Computed values

BEEF-vdW predicts that NaAsS$_{2}$ (P2$_{1}$/c) has a volume of the conventional unit cell (16 atoms) of 398.1 Å³. EAM (force field) predicts that Fe2CoCu (Cmcm) has a unit-cell volume (Z = 4) of 187.3 Å³ and a volume per atom of 11.70 Å³. r2SCAN meta-GGA predicts that AlAuAgSc (F$\bar{4}$3m) has a unit cell volume (Z = 4) of 280.2 Å³. r2SCAN+D4 predicts that CdBaO$_{2}$ (Pnma) has a unit cell volume (Z = 4) of 268.3 Å³.